Calculated properties

## CsGdSe₂ [R-3m, #166]
MACE-MPA-0+D3(BJ) (machine-learned potential) results
unit cell volume (hexagonal axes, 12 atoms): 390.9 Å³

## cubic perovskite BaTiO₃
WC results
volume of the unit cell: 62.63 Å³
number of formula units Z: 1
volume per atom: 12.53 Å³

## Lu₂InGaO₆ [P-6m2, #187]
PBE results
unit cell volume: 129.6 Å³
number of formula units Z: 1
volume per atom: 12.96 Å³

## Ga₄SeS₃ [Pm, #6]
SevenNet-l3i5 (machine-learned potential) results
unit cell volume: 195.4 Å³
number of formula units Z: 1

## CdHg₂SeTe₂ [I-4m2, #119]
PBEsol results
unit-cell volume: 391.1 Å³
number of formula units Z: 2
volume per atom: 32.59 Å³

## Ba₂Ni₂In [R-3m, #166]
r2SCAN results
cell volume (hexagonal axes): 500.7 Å³
number of atoms in the cell: 15

## ZrCoGa [P-62m, #189]
PBE results
unit cell volume (9 atoms): 140.5 Å³

## CaBe2Cl6 [C2/c]
r2SCAN+rVV10 results
unit cell volume: 816.1 Å³
number of atoms in the cell: 36

## Na₂MnCl₄ [Pbam, #55]
r2SCAN+U results
unit cell volume (Z = 2): 316.5 Å³

## ZnP2O6 [I4122]
PBE results
unit-cell volume (36 atoms): 1026 Å³
volume per atom: 28.51 Å³

## CsYHgSe3 [Cmcm]
PET-MAD-S 1.6 (machine-learned potential) results
cell volume V: 770.5 Å³
number of atoms in the cell: 24
volume per atom: 32.10 Å³

## Zr₂Pd₂Sn [P4/mbm, #127]
r2SCAN results
volume of the conventional unit cell: 193.4 Å³
number of formula units Z: 2

## Fr₂NbSeBr₅ [I4mm, #107]
r2SCAN results
unit cell volume: 667.3 Å³
number of atoms in the cell: 18

## ZnCdHg₃S₂Te₃ [Pm, #6]
PBEsol results
unit-cell volume: 584.9 Å³
number of formula units Z: 2

## LiLaCu₄Ge₄ [P4mm, #99]
MACE-MPA-0 (machine-learned potential) results
volume of the unit cell (Z = 1): 177.9 Å³

## TaWCN [P3m1, #156]
PET-OMAD-S (machine-learned potential) results
cell volume (Z = 1): 42.30 Å³

## TaSi [P-6m2]
PET-OMAD-S (machine-learned potential) results
volume of the conventional unit cell: 31.10 Å³
number of atoms in the cell: 2

## scheelite-type YVO4 [I41/a]
r2SCAN results
unit cell volume: 283.8 Å³
number of atoms in the cell: 24

## Ca₂LaZn₂Ga₂ [R-3m, #166]
PBEsol results
unit cell volume (hexagonal axes): 525.2 Å³
number of atoms in the cell: 21
volume per atom: 25.01 Å³

## InGaAl2P2Sb2 [P2]
LDA results
volume of the conventional unit cell: 199.9 Å³
number of formula units Z: 1

## NbSeTe [P-6m2]
PBE+D3(BJ) results
unit cell volume: 139.3 Å³
number of atoms in the cell: 6

## Sc₃Te₂Se₂ [C2/m, #12]
r2SCAN+rVV10 results
unit cell volume: 350.6 Å³
number of formula units Z: 2

## CaCu [Pm-3m, #221]
PET-OMat-S (machine-learned potential) results
volume of the conventional unit cell: 44.67 Å³
number of atoms in the cell: 2
volume per atom: 22.34 Å³

## LiZrCoSi [P-43m, #215]
PBEsol results
cell volume V: 210.9 Å³
number of formula units Z: 4

## Ca₂Co₃Sb₄ [I4/mmm, #139]
PBE results
conventional cell volume (Z = 4): 772.2 Å³
volume per atom: 21.45 Å³

## CaCN2 [C2/m]
PBEsol results
unit cell volume: 114.4 Å³
number of formula units Z: 2

## Ni₂B [I4/mcm, #140]
r2SCAN results
conventional cell volume (Z = 4): 102.4 Å³

## AgTi₄ [I4/mmm, #139]
r2SCAN-L results
cell volume: 172.3 Å³
number of atoms in the cell: 10
volume per atom: 17.23 Å³

## CsRb₂Au₃Sb₂ [R-3m, #166]
LDA results
volume of the unit cell (hexagonal axes): 718.7 Å³
number of formula units Z: 3

## Ga3Al2As2Sb3 [R3m]
SCAN+rVV10 results
volume of the unit cell (hexagonal axes): 782.2 Å³
number of formula units Z: 3

## Cu₂Fe₂SeS₃ [C2, #5]
r2SCAN+rVV10 results
conventional cell volume: 295.5 Å³
number of atoms in the cell: 16
volume per atom: 18.47 Å³

## YZnIn5 [P4/mmm]
PET-OMAD-S (machine-learned potential) results
volume of the unit cell (7 atoms): 165.1 Å³